Calculated properties

According to HSE06 hybrid DFT, orthorhombic Ti3VNiZn in Imm2, orthorhombic (remark: doubtful: it relaxed to a cell whose proportions differ from the given one's by over 8%) has an E_f of -0.13 eV atom⁻¹.
According to r2SCAN meta-GGA, monoclinic Cu2Al2SO3 in Pm, monoclinic has an E_f of -1.74 eV atom⁻¹.
According to DFT (PBEsol), orthorhombic Ta6MoW4Co in Imm2, orthorhombic has an E_f of -0.11 eV atom⁻¹.
According to r2SCAN meta-GGA, trigonal RbHo(SeO4)2 in P-3, trigonal has an E_f of -1.70 eV atom⁻¹.
At the r2SCAN meta-GGA level, orthorhombic Hg2Sn2STe3 in Pmmm, orthorhombic shows an E_f of -0.18 eV atom⁻¹.
According to AM05, monoclinic Ba3Cd2Sb4 in C2/m, monoclinic has an E_f of -0.83 eV atom⁻¹.
According to r2SCAN meta-GGA, monoclinic NiCu5 in C2/m, monoclinic has an E_f of 0.02 eV atom⁻¹.
At the MACE-MPA-0 (machine-learned potential) level, hexagonal Zr3Mo3Ge2Si in P-62m, hexagonal shows an E_f of -0.68 eV atom⁻¹.
According to r2SCAN meta-GGA, monoclinic ZrMo2Mn9 in Cm, monoclinic has an E_f of 0.12 eV atom⁻¹.
According to r2SCAN+D4, rhombohedral Sb8Te in R3, rhombohedral has an E_f of 0.00 eV atom⁻¹.
At the DFT (PBEsol) level, tetragonal HfIn2 in P4/mmm, tetragonal shows an E_f of -0.13 eV atom⁻¹.
According to DFT-LDA, triclinic C50H56F4N4S2 in P-1, triclinic (remark: doubtful: it includes the strain energy of another functional's geometry) has an E_f of -0.14 eV atom⁻¹.